When Na2Pb3CeSe6 [C2/m] is calculated with r2SCAN+rVV10, the E_f is -1.16 eV per atom. When CdNbPt2 [P4/mmm] (on the lattice of MgNbPt2) is calculated with DFT-LDA (remark: doubtful), the average Fermi velocity is 5.775 10⁵ m/s. We ran SevenNet-0 (machine-learned potential) on La2Dy2Ge2O [I4/mmm] and found that its incompressibility is 77 GPa. When the (110) Co2NiCu2 surface [I4mm] (5.2 Å film) is calculated with vdW-DF-cx, the electronic density of states near the Fermi level (within about 0.2 eV) is 1.334 states/eV per atom, the spin polarization near the Fermi level is -74.10 % and the largest atomic spin magnetic moment is 1.825 Bohr magnetons. We ran r2SCAN+rVV10 on FeP3N6 [P43212] and found that its maximum local magnetic moment is 3.82 Bohr magnetons, its magnetisation μ0M is 0.00 T and its lowest energy among non-FM spin configurations, referenced to FM is -26 meV per magnetic atom. When a Cu_Sn center in L12 Pt3Sn (25% Cu) is calculated with r2SCAN+SOC, the electronic density of states near the Fermi level (within about 0.4 eV) is 0.621 states/eV per atom. We ran DFT-LDA on YVS4 [I41/amd] and found that its theoretical energy gap is 0.39 eV. We ran r2SCAN meta-GGA on HfTa2Si [Cmcm] and found that its average Hf Bader charge is 1.30 e, its average Ta Bader charge is 0.20 e and its average Si Bader charge is -1.70 e. We ran r2SCAN+U on La4NiCo3O12 [P-1] and found that its density of states effective mass for electrons is 1.8 m_0, its effective density of states in the conduction band at room temperature is 6.2e+19 per cm³, its E(next same-spin CB) − E(lowest CB) is 0.20 eV, its ΔE from CBM to opposite-spin CBM is 0.02 eV, its hole effective mass is 0.72 m_0 and its density of states effective mass of holes is 0.72 m_0. We ran r2SCAN meta-GGA on the (10-2) Ni4GeSi3 surface [P21/m] (no spin) and found that its surface energy is 1.81 J/m^2. When BaSrP2O7 [Pnma] is calculated with r2SCAN meta-GGA, the E_above_hull is 0.0 meV/atom, the cohesive energy (E_coh) is 5.79 eV per atom and the ρ is 3.88 g/cm3. When double perovskite La2MgSnO6 is calculated with r2SCAN shifted to the HSE06 gap, the refractive index at 589 nm nearly normal to the ab plane is 2.01, the index of refraction along b at a wavelength of 589 nm is 2.02 and the n (λ = 589 nm, E at 7° to a) is 2.04.